{"compound": "HgLi₂Cl₄", "space_group": "No. 121", "method": "DFT-PBEsol", "magnetic moment [μB/formula unit]": 0.00}
{"compound": "TiLi₂Cl₄", "space_group": "No. 74", "method": "r2SCAN+U+rVV10", "magnetic moment [μB/formula unit]": 0.00}
{"compound": "Co₂F₅", "space_group": "No. 9", "method": "r2SCAN+U", "magnetic moment [μB/formula unit]": 0.00}
{"compound": "Au₂Tl₂P₂Se₆", "space_group": "No. 12", "method": "DFT (r2SCAN)", "magnetic moment [μB/formula unit]": 0.00}
{"compound": "PdCo₄Fe₅", "space_group": "No. 123", "method": "DFT (LDA)", "remark": "another spin order may be lower", "magnetic moment [μB/formula unit]": 20.41}
{"compound": "orthorhombic yttrium orthoferrite", "space_group": "No. 62", "method": "rVV10", "remark": "in its own antiferromagnetic order", "magnetic moment [μB/formula unit]": 0.00}
{"compound": "GaCaGe", "space_group": "No. 194", "method": "DFT (r2SCAN)", "magnetic moment [μB/formula unit]": 0.00}
{"compound": "Ta₁₄Te₇Se₁₉", "space_group": "No. 146", "method": "DFT (r2SCAN)", "magnetic moment [μB/formula unit]": 0.00}
{"compound": "Ni₆PtFe", "space_group": "No. 63", "method": "DFT (r2SCAN)", "remark": "another spin order may be lower", "magnetic moment [μB/formula unit]": 7.90}
{"compound": "Fe₃VTi₂", "space_group": "No. 164", "method": "rSCAN", "remark": "doubtful; another spin order may be lower", "magnetic moment [μB/formula unit]": 1.71}
{"compound": "TaCoO₄", "space_group": "No. 109", "method": "DFT (r2SCAN)", "magnetic moment [μB/formula unit]": 0.00}
{"compound": "BiFeBa₂O₆", "space_group": "No. 225", "method": "PBEsol+SOC", "remark": "not the ground state", "magnetic moment [μB/formula unit]": 2.99}
{"compound": "BiReO4", "space_group": "C2/c", "method": "DFT (r2SCAN)", "magnetic moment [μB/formula unit]": 0.00}
{"compound": "Hf₁₅CaGe₁₆", "space_group": "No. 8", "method": "DFT (r2SCAN)", "magnetic moment [μB/formula unit]": 0.00}
{"compound": "NbMnB4", "space_group": "Pmmm", "method": "DFT-PBE", "magnetic moment [μB/formula unit]": 0.00}
{"compound": "Ni₂Au₂Co", "space_group": "No. 107", "method": "DFT-PBEsol", "remark": "another spin order may be lower", "magnetic moment [μB/formula unit]": 2.62}
{"compound": "CaS₃ (calcium trisulfide)", "space_group": "No. 113", "method": "DFT (r2SCAN)", "magnetic moment [μB/formula unit]": 0.00}
{"compound": "SnNi₂Zr₂", "space_group": "No. 127", "method": "DFT (r2SCAN)", "magnetic moment [μB/formula unit]": 0.00}
{"compound": "ScAsS3", "space_group": "P21/m", "method": "r2SCAN+D4", "magnetic moment [μB/formula unit]": 0.00}
{"compound": "Pd₃Fe", "space_group": "No. 139", "method": "DFT (r2SCAN)", "magnetic moment [μB/formula unit]": 4.17}
{"compound": "In₄C₃PH₁₁F₁₂", "space_group": "No. 8", "method": "DFT (r2SCAN)", "magnetic moment [μB/formula unit]": 0.00}
{"compound": "TiBe12", "space_group": "I4/mmm", "method": "hybrid DFT (HSE06)", "magnetic moment [μB/formula unit]": 0.00}
{"compound": "Rh₃Ni₂La", "space_group": "No. 191", "method": "DFT (r2SCAN)", "magnetic moment [μB/formula unit]": 0.00}
{"compound": "Sn₂TcZr₆", "space_group": "No. 189", "method": "DFT (r2SCAN)", "magnetic moment [μB/formula unit]": 0.00}